Crystal & Space group & Functional & Remark & E$_{f}$ [eV per atom] \\
\hline
Ag$_{2}$P$_{2}$O$_{7}$ & No. 12 & r²SCAN & - & -1.56 \\
Pb$_{4}$P$_{5}$N$_{3}$ & No. 146 & LDA & doubtful: it includes the strain energy of another functional's geometry & 0.12 \\
Pb$_{4}$Hg$_{4}$Se$_{2}$Te$_{3}$S$_{3}$ & No. 6 & r²SCAN & - & -0.32 \\
Sr$_{2}$RhAg & No. 38 & r²SCAN & - & -0.22 \\